compound & space group & method & result \\
\hline
Ru4Nb3Sc & Pmmm & DFT (r2SCAN) & reflectance (450 nm) 59 %; reflectance (550 nm) 58 %; reflectance (633 nm) 55 %; reflectance (650 nm) 54 % \\
Ga9Co3Nd2 & Cmcm & DFT (r2SCAN) & states at the Fermi level 0.40 per eV per atom \\
Ru2ZrBa3O9 & P63/mmc & DFT (r2SCAN) & wavelength (dip in reflectance) 500 nm; reflectance (dip in reflectance) 14 % \\
YNa2SbSe4 & P2/m & hybrid DFT (HSE06) & calculated band gap 1.7 eV \\